Simulation summary

W2Ir9Pt (space group P4/mmm) was studied in r²SCAN, where its ε′(633 nm) equals -5.1 and its dielectric loss factor ε″ at 633 nm wavelength equals 48.
LaY₅In₆ (space group Immm) was studied in r²SCAN, where its ε′(633 nm) equals -4.1 and its dielectric loss factor ε″ at 633 nm wavelength equals 26.
Within r²SCAN, Sc₂MnAl (space group P4/mmm) is found to have an ε′(633 nm) of 2.0 and a dielectric loss factor ε″ at 633 nm wavelength of 15.
YCoP (space group P6₃/mmc) was studied in r²SCAN, where its ε′(633 nm) equals -5.1 and its dielectric loss factor ε″ at 633 nm wavelength equals 11.
Within r²SCAN, V₃CoRu₂ (space group P4/mmm) is found to have an ε′(633 nm) of 22 and a dielectric loss factor ε″ at 633 nm wavelength of 44.
CoRh2IrO8 (space group P2/m) was studied in r2SCAN+U, where its ε′(633 nm) equals 5.0 and its dielectric loss factor ε″ at 633 nm wavelength equals 4.4.
Within r²SCAN, ordered NbGe₀.₅Si₀.₅Sb (space group P-4m2) is found to have an ε′(633 nm) of 21 and a dielectric loss factor ε″ at 633 nm wavelength of 17.
LaRh₃SnB (space group Cmcm) was studied in r²SCAN, where its ε′(633 nm) equals 4.0 and its dielectric loss factor ε″ at 633 nm wavelength equals 20.
Within r²SCAN, Y₆Ru₂Ga (space group Immm) is found to have an ε′(633 nm) of -0.99 and a dielectric loss factor ε″ at 633 nm wavelength of 22.
TiNb₂Ir (space group Ama2) was studied in r²SCAN, where its ε′(633 nm) equals -6.1 and its dielectric loss factor ε″ at 633 nm wavelength equals 37.
Ag2AuSbSe4 (space group I-4) was studied in r2SCAN+rVV10, where its ε′(633 nm) equals 8.1 and its dielectric loss factor ε″ at 633 nm wavelength equals 3.4.
Within r²SCAN, V13Mo3 (space group Amm2) is found to have an ε′(633 nm) of -0.79 and a dielectric loss factor ε″ at 633 nm wavelength of 26.
Within r²SCAN, MoPt₂ (space group Cmcm) is found to have an ε′(633 nm) of 19 and a dielectric loss factor ε″ at 633 nm wavelength of 45.
MgNbPd₂ (space group P4/mmm) was studied in r²SCAN, where its ε′(633 nm) equals -9.2 and its dielectric loss factor ε″ at 633 nm wavelength equals 19.
ScNbAl₂ (space group P4/mmm) was studied in r²SCAN, where its ε′(633 nm) equals -1.2 and its dielectric loss factor ε″ at 633 nm wavelength equals 17.
Within r2SCAN+rVV10, Rb₂Tl₂Te₂Se (space group C2/m) is found to have an ε′(633 nm) of 3.6 and a dielectric loss factor ε″ at 633 nm wavelength of 3.5.